Computed values

| Compound | Symmetry | Method | Result |
|---|---|---|---|
| CoNiSi<sub>2</sub> | No. 26 | PET-OMat-S (machine-learned potential) | unit cell volume (Z = 2) 95.33 Å³ |
| CaMn<sub>2</sub>O<sub>4</sub> | No. 174 | r2SCAN+U | volume of the conventional unit cell (21 atoms) 233.3 Å³; volume per atom 11.11 Å³ |
| Ga<sub>2</sub>SSe<sub>2</sub> | No. 71 | r²SCAN | conventional cell volume 208.4 Å³; number of atoms in the cell 10 |
| tetragonal BiOBr | P4/nmm | HSEsol | unit cell volume (6 atoms) 126.1 Å³ |
| ordered Mg<sub>0.5</sub>Cd<sub>0.5</sub>PtIn | No. 115 | r2SCAN+rVV10+SOC | cell volume (6 atoms) 126.3 Å³ |
| MgSn<sub>2</sub>As<sub>2</sub> | No. 166 | PET-MAD-S 1.6 (machine-learned potential) | unit cell volume (hexagonal axes) 363.0 Å³; number of atoms in the cell 15 |
| ThPt3Si | I4mm | r²SCAN | cell volume (10 atoms) 183.6 Å³ |
| TiSn<sub>2</sub>S<sub>3</sub>Se<sub>3</sub> | No. 156 | r2SCAN+D3(BJ) | unit cell volume (Z = 1) 210.0 Å³ |
| ordered In<sub>0.5</sub>Al<sub>0.5</sub>Te | No. 12 | GGA-PBEsol | unit cell volume (16 atoms) 563.4 Å³ |
| zincospiroffite (Zn<sub>2</sub>Te<sub>3</sub>O<sub>8</sub>) | - | GGA-PBEsol | volume of the conventional unit cell 754.3 Å³; number of atoms in the cell 52 |
| TaMoO4 | I41md | GGA-PBEsol | unit cell volume 271.0 Å³; number of atoms in the cell 24; volume per atom 11.29 Å³ |
| TlCoO<sub>2</sub>(OH)<sub>2</sub> | No. 7 | r2SCAN+rVV10 | volume of the unit cell (Z = 2) 155.4 Å³ |
| Mg2ZnSnSe4 | Pmm2 | WC | volume of the conventional unit cell (Z = 1) 176.2 Å³; volume per atom 22.02 Å³ |
| LiBeN | No. 14 | r2SCAN+rVV10 | conventional cell volume (12 atoms) 94.32 Å³ |
| BaRuO<sub>4</sub>F | No. 2 | r²SCAN | volume of the conventional unit cell (Z = 2) 232.0 Å³ |
| B20 PdAl | - | LDA | unit cell volume 111.5 Å³; number of formula units Z 4 |